Simulation summary

formula  space group  method  remark  result
AgMnTe2  Cm, #8  MACE-MPA-0 (machine-learned potential)  doubtful  volume of the conventional unit cell 219.5 Å³; number of formula units Z 2; volume per atom 27.43 Å³
La2Te2S  Cmc2_1, #36  r2SCAN+rVV10  -  unit cell volume (20 atoms) 663.6 Å³; volume per atom 33.18 Å³
In3BN4  P3m1, #156  DFT (LDA)  -  unit-cell volume (8 atoms) 101.7 Å³; volume per atom 12.72 Å³
silver metaborate (AgBO2)  C2/m, #12  HSE12s  -  cell volume V (16 atoms) 201.3 Å³
Ba2GeSb2  C2/m  r2SCAN+rVV10  -  volume of the unit cell 697.8 Å³; number of atoms in the cell 20; volume per atom 34.89 Å³
MoFeCoP  I-42m  DFT-PBE  -  cell volume V (Z = 8) 391.7 Å³
Cu4MnTe4  I-42m, #121  DFT-r2SCAN  -  cell volume (18 atoms) 420.8 Å³
Be2UN2  P-3m1, #164  DFT-r2SCAN  -  volume of the conventional unit cell 46.75 Å³; number of atoms in the cell 5
Fe3Al2Ge  P6_3/mmc, #194  DFT-r2SCAN  -  unit cell volume (Z = 2) 157.0 Å³
TlBiSe2  R-3m  DFT-r2SCAN  -  cell volume (hexagonal axes) 362.0 Å³; number of formula units Z 3; volume per atom 30.17 Å³
La2PdPtGa2N2  P21/m  DFT-r2SCAN  -  cell volume (Z = 2) 281.9 Å³; volume per atom 17.62 Å³
YScInN3  Pm, #6  DFT-PBE  -  unit cell volume (12 atoms) 157.8 Å³
Re4Te3S5  R3m, #160  r2SCAN+rVV10  -  unit cell volume (hexagonal axes) 732.6 Å³; number of formula units Z 3
barium antimonate (BaSb2O6)  P-31m, #162  DFT-PBE  -  cell volume (Z = 1) 147.0 Å³
Mg2Sc3CrS8  R-3m, #166  DFT-r2SCAN  -  unit cell volume (hexagonal axes, 42 atoms) 879.5 Å³
TiRu2NiAl2  P4mm  DFT-PBEsol  -  cell volume (6 atoms) 78.88 Å³